First-principles data

We ran PET-OMAD-S (machine-learned potential) on MgPt₂Al [P4/mmm] and found that its unit cell volume is 58.61 Å³ and its number of atoms in the cell is 4. When K₂GaTiCl₆ [P1̄] is calculated with r2SCAN+U+rVV10, the unit cell volume is 271.0 Å³ and the number of atoms in the cell is 10. We ran r2SCAN+rVV10 on C6H6 [Pbca] and found that its unit cell volume is 442.6 Å³, its number of atoms in the cell is 48 and its volume per atom is 9.220 Å³. We ran GFN1-xTB (tight binding) on GeSi3 [R3m] and found that its unit cell volume (hexagonal axes) is 270.4 Å³ and its number of formula units Z is 3.